compound & symmetry & functional & remark & result \\
\hline
Al2Ga3N3O3 & Pmm2 & MACE-MPA-0 (machine-learned potential) & - & conventional cell volume (11 atoms) 134.9 Å³; volume per atom 12.26 Å³ \\
Cs$_3$Li$_3$As$_2$ & R$\bar{3}$m & r2SCAN+rVV10 & - & unit cell volume (hexagonal axes) 799.2 Å³; number of formula units Z 3; volume per atom 33.30 Å³ \\
Pb$_2$ZrSnO$_6$ & Cm & r2SCAN meta-GGA & - & volume of the conventional unit cell 284.9 Å³; number of formula units Z 2 \\
Rb6H4IBr & C2/m & r2SCAN meta-GGA & - & volume of the unit cell 802.0 Å³; number of formula units Z 2 \\
BaGeSiO5 & Pna21 & HSE06 hybrid DFT & - & volume of the unit cell 511.0 Å³; number of atoms in the cell 32 \\
lead bromoiodide & I4/m & DFT (PBE) & - & volume of the unit cell (24 atoms) 1178 Å³ \\
VMo$_2$Se$_2$Te$_4$ & P3m1 & r2SCAN+rVV10 & - & unit-cell volume (9 atoms) 223.1 Å³; volume per atom 24.79 Å³ \\
Hg$_4$SSe$_3$ & P3m1 & r2SCAN meta-GGA & doubtful & unit-cell volume (8 atoms) 230.6 Å³ \\
HfOS & R3m & r2SCAN+rVV10 & - & volume of the unit cell (hexagonal axes) 140.8 Å³; number of formula units Z 3; volume per atom 15.64 Å³ \\
CsCuSe & Cmcm & r2SCAN meta-GGA & - & unit cell volume (12 atoms) 492.1 Å³ \\
ZnCdMn$_4$S$_8$ & F$\bar{4}$3m & DFT (PBE) & - & volume of the unit cell 984.3 Å³; number of atoms in the cell 56 \\
UNpReB6 & Pbam & r2SCAN meta-GGA & - & unit-cell volume (36 atoms) 387.4 Å³; volume per atom 10.76 Å³ \\